Simulation summary

Crystal	Space group	Case	Theory	Mean lattice thermal conductivity at 300 K by the Boltzmann equation in a learned potential, with one element's mass changed [W/(m K)]	Lattice thermal conductivity in its best direction at 300 K by the Boltzmann equation in a learned potential, with one element's mass changed [W/(m K)]	Lattice thermal conductivity in its worst direction at 300 K by the Boltzmann equation in a learned potential, with one element's mass changed [W/(m K)]	Ratio of the best direction's lattice thermal conductivity to the worst's at 300 K by the Boltzmann equation in a learned potential, with one element's mass changed	Mean lattice thermal conductivity with one isotope of each element at 300 K by the Boltzmann equation in a learned potential, with one element's mass changed [W/(m K)]	Mean width of the phonons, as a share of their frequency, at 300 K by the Boltzmann equation in a learned potential, with one element's mass changed [%]
Ba2CaSc2S6	C2/c	temperature: 300, mass of: Ca, mass: 173.0	Boltzmann equation in PET-MAD, on a structure that the potential relaxed and DFT didn't, with Ca's mass set to 173	0.91	1.52	0.54	2.83	0.91	4.94
tetragonal aluminum antimonate (AlSbO4)	I41md	temperature: 300, mass of: Sb, mass: 180.9	Boltzmann equation in PET-MAD, on a structure that the potential relaxed and DFT didn't, with Sb's mass set to 180.9	24.76	30.32	21.97	1.38	25.00	0.83